At the PBE0 level, Mg on Hf's site next to a vacancy of O in HfO2 in Pca21 (remark: the host may rearrange around Mg_Hf–v_O(+2)) shows a trap level Et − Ev (+2/0) of 1.52 eV.